Ag2BeGeSe4 [I-4, No. 82] / r2SCAN / mean on site force constant (Ag) 47 N/m / mean on site force constant (Be) 105 N/m / mean on site force constant (Ge) 200 N/m / mean on site force constant (Se) 131 N/m
MnP2O7 [P21, No. 4] / r2SCAN+U / mean on site force constant (Mn) 484 N/m / mean on site force constant (P) 961 N/m / mean on site force constant (O) 375 N/m
SmSI [R-3m] / r2SCAN+rVV10 / mean on site force constant (Sm) 130 N/m / mean on site force constant (S) 124 N/m / mean on site force constant (I) 46 N/m
Ag2Cu2TiS4 [I-42m, No. 121] / r2SCAN / mean on site force constant (Ag) 43 N/m / mean on site force constant (Cu) 76 N/m / mean on site force constant (Ti) 291 N/m / mean on site force constant (S) 146 N/m
InGaWO6 [P-31c, No. 163] / r2SCAN / mean on site force constant (In) 210 N/m / mean on site force constant (Ga) 269 N/m / mean on site force constant (W) 586 N/m / mean on site force constant (O) 236 N/m
β′-AgZn [Pm-3m] / r2SCAN / mean on site force constant (Ag) 72 N/m / mean on site force constant (Zn) 69 N/m
Rb3Mn2Cl7 [I4/mmm, No. 139] / r2SCAN+U+rVV10 / mean on site force constant (Rb) 25 N/m / mean on site force constant (Mn) 90 N/m / mean on site force constant (Cl) 52 N/m
apatite-type Sr10(PO4)6S / r2SCAN / mean on site force constant (Sr) 115 N/m / mean on site force constant (P) 1011 N/m / mean on site force constant (O) 316 N/m / mean on site force constant (S) 88 N/m
K4EuP2S8 [Ibam, No. 72] / r2SCAN+rVV10 / mean on site force constant (K) 27 N/m / mean on site force constant (Eu) 70 N/m / mean on site force constant (P) 382 N/m / mean on site force constant (S) 135 N/m
BaNi(SeO3)2 [C2/c, No. 15] / r2SCAN+U / mean on site force constant (Ba) 87 N/m / mean on site force constant (Ni) 191 N/m / mean on site force constant (Se) 600 N/m / mean on site force constant (O) 233 N/m
CuScZrSe4 [Imma, No. 74] / r2SCAN / mean on site force constant (Cu) 62 N/m / mean on site force constant (Sc) 117 N/m / mean on site force constant (Zr) 134 N/m / mean on site force constant (Se) 116 N/m
Ca3ZnCoO6 [C2/c, No. 15] / r2SCAN+U / mean on site force constant (Ca) 131 N/m / mean on site force constant (Zn) 132 N/m / mean on site force constant (Co) 548 N/m / mean on site force constant (O) 172 N/m